Simulation summary

formula & space group & theory & remark & result \\
\hline
CaGa(HAsO₄)(AsO₄)·2H₂O & P2₁ & r²SCAN+rVV10 & - & unit cell volume (Z = 2) 438.9 Å³ \\
PbSi2C3 & P3m1 & DFT-PBE & - & cell volume V (6 atoms) 78.98 Å³ \\
Ti3VReNiO & I41md & DFT (r2SCAN) & - & conventional cell volume 735.3 Å³; number of atoms in the cell 56 \\
Mg₃MnCo₄Ni & Imma & DFT (r2SCAN) & - & unit cell volume 494.3 Å³; number of formula units Z 4 \\
Ag₂ZnIn₂S₅ & C222₁ & r²SCAN+rVV10 & - & unit cell volume 926.4 Å³; number of formula units Z 4 \\
BaSrCa₂Sb₂ & I4mm & DFT (r2SCAN) & - & cell volume V 435.9 Å³; number of formula units Z 2 \\
GaAl₃As₄ & I-43m & DFT (r2SCAN) & - & unit-cell volume 1462 Å³; number of atoms in the cell 64; volume per atom 22.85 Å³ \\
Gd3Cu6Ga2 & Im-3m & PBE+U & - & conventional cell volume 783.2 Å³; number of atoms in the cell 44; volume per atom 17.80 Å³ \\
LuTiFeCo & F-43m & DFT (r2SCAN) & - & unit-cell volume 242.7 Å³; number of atoms in the cell 16 \\
Co2NiGa3 & P4/mmm & SevenNet-0 (machine-learned potential) & doubtful: it relaxed to a cell whose proportions differ from the given one's by over 8% & volume of the unit cell 72.44 Å³; number of atoms in the cell 6 \\
YFe₄B₄ & P4₂/n & DFT-PBE & - & conventional cell volume (Z = 2) 184.0 Å³; volume per atom 10.22 Å³ \\
CaSc₂Si₂ & I4/mmm & DFT (r2SCAN) & - & conventional cell volume (10 atoms) 226.9 Å³ \\
Li9BiSb2 & Immm & vdW-DF2 & - & unit-cell volume 463.7 Å³; number of formula units Z 2 \\
V₂GaN & P6₃/mmc & PET-MAD-S 1.6 (machine-learned potential) & doubtful: it relaxed to a cell whose proportions differ from the given one's by over 8% & unit cell volume 90.59 Å³; number of formula units Z 2 \\
La₂GeCl₂ & P-3m1 & r²SCAN+rVV10 & - & unit cell volume (5 atoms) 144.1 Å³; volume per atom 28.82 Å³ \\
Na2HgGeSe4 & I-4 & r²SCAN+rVV10 & - & unit-cell volume (Z = 2) 448.2 Å³ \\
ZnHgSTe & P3m1 & Stillinger-Weber (force field) & - & volume of the unit cell 106.5 Å³; number of atoms in the cell 4 \\
YLu₃S₈ & P1 & MACE-MPA-0 (machine-learned potential) & - & unit cell volume (12 atoms) 266.6 Å³ \\
ScNb₃O₆ & R-3c & r²SCANh & - & cell volume (hexagonal axes) 708.0 Å³; number of formula units Z 6 \\
Hf₃InN₄ & Pm-3m & DFT (r2SCAN) & - & volume of the conventional unit cell 96.04 Å³; number of atoms in the cell 8 \\
LiNiOS & P3m1 & BLYP & - & conventional cell volume (4 atoms) 49.44 Å³ \\
Zn₈Se₂Te₅S & Pm & Stillinger-Weber (force field) & - & unit cell volume 413.7 Å³; number of formula units Z 1 \\
YPd₂Zn & Fm-3m & hybrid DFT (HSE06) & - & unit cell volume (16 atoms) 287.8 Å³ \\
TiTaC2 & P4/mmm & WC & - & unit-cell volume 42.11 Å³; number of atoms in the cell 4; volume per atom 10.53 Å³ \\
BeMg₂Te₂Se & Cm & DFT-PBEsol & - & unit cell volume (Z = 4) 649.7 Å³; volume per atom 27.07 Å³ \\
L10 MnPd & P4/mmm & DFT-PBEsol & - & unit cell volume (Z = 1) 27.88 Å³ \\
trigonal Se & P3₁21 & DFT (LDA) & doubtful: it relaxed to a cell whose proportions differ from the given one's by over 8% & volume of the conventional unit cell (3 atoms) 68.83 Å³ \\
NaLiSeS & P3m1 & revPBE & - & cell volume 181.9 Å³; number of formula units Z 2 \\
CuAg₂Au₉ & P4/mmm & DFT (r2SCAN) & - & cell volume 203.8 Å³; number of formula units Z 1 \\
InAl₃P₃Bi & P3m1 & LAK & - & cell volume V 201.0 Å³; number of atoms in the cell 8 \\
CuZnO2 & P3m1 & DFT-PBEsol & - & unit-cell volume 137.3 Å³; number of atoms in the cell 12 \\
t-ZrO₂ & - & PET-OMat-S (machine-learned potential) & - & unit cell volume (6 atoms) 69.35 Å³; volume per atom 11.56 Å³ \\